First-principles data

Q: What does MACE-MPA-0 (machine-learned potential) give for Heusler TaRu2Al in Fm-3m?
A: The unit cell volume is 236.2 Å³, the number of atoms in the cell is 16 and the volume per atom is 14.76 Å³.